| crystal | symmetry | case | functional | result |
|---|---|---|---|---|
| KLa5S8 | I-4 | - | r²SCAN | energy above hull (E_hull) 4 meV per atom; cohesion energy 5.58 eV atom⁻¹; density ρ 4.79 g/cm³ |
| PrMo2Si2C | P4/mmm | (001) surface plane, same facet, different termination | r²SCAN | WF 2.75 eV |
| Si0.53125Ge0.46875/Si0.15625Ge0.84375 on Ge(001) | - | - | HSE06 with spin–orbit coupling | conduction band offset of Si0.15625Ge0.84375 with respect to Si0.53125Ge0.46875 0.402 eV; valence band offset of Si0.53125Ge0.46875 with respect to Si0.15625Ge0.84375 -0.204 eV; calculated bandgap of Si0.53125Ge0.46875 0.646 eV; calculated bandgap of Si0.15625Ge0.84375 0.844 eV |
| Sr2CrO4Cl | Pbcm | - | r2SCAN+U | single-axis rms displacement u_rms (Sr, 0 K) 0.042 Å; single-axis rms displacement u_rms (Cr, 0 K) 0.039 Å; single-axis rms displacement u_rms (Cl, 0 K) 0.064 Å; single-axis rms displacement u_rms (O, 0 K) 0.061 Å |